Simulation summary

| compound | symmetry | theory | shear modulus [GPa] | Young's modulus [GPa] | Poisson ratio | density [g/cm³] | hydrostatic bulk modulus [GPa] | universal anisotropy index |
|---|---|---|---|---|---|---|---|---|
| Ba(XeF2)5(AsF6)2 | Fmmm, orthorhombic | r2SCAN | 5.7 | 15.5 | 0.36 | 4.09 | 17.6 | 1.5 |